Calculated properties

According to r2SCAN+D4, NbCO4 (No. 65) has a total spin moment of 0.00 μB/formula unit.
According to PBEsol, CoAl (No. 166) (remark: another spin order may be lower) has a total spin moment of 0.62 μB/formula unit.
According to r2SCAN+rVV10, HfMoCo2Si2 (No. 11) (remark: the magnetic order is undecided) has a total spin moment of 0.00 μB/formula unit.
At the r2SCAN+rVV10 level, WSb2O6 (No. 7) shows a total spin moment of 0.00 μB/formula unit.